Q: What does r2SCAN+rVV10 give for C₄H₉CuNO₃ [No. 14]?
A: The valence-band density-of-states effective mass is 16 m_e, the effective density of states in the valence band at 300 K is 1.6e+21 cm⁻³ and the separation of the two highest valence bands in the VBM spin channel is 0.00 eV.

Task: estimate the r2SCAN shifted to the HSE06 gap+SOC result for Ba3PbBr8 [I4/mmm].
Answer: long-wavelength refractive index 1.92, optical permittivity ε_opt 3.70, refractive index at 589 nm 1.99, Δn (long-wavelength limit) 0.000, Δn(589 nm) 0.001 and Abbe coefficient 19

Task: estimate the DFT (r2SCAN) result for CrAlSi [No. 43].
Answer: compression modulus 167 GPa

Task: estimate the DFT (r2SCAN) result for Fe₆AlGe [No. 123] (remark: without LO-TO splitting).
Answer: maximum zone-center phonon frequency (no LO-TO splitting) 359 cm⁻¹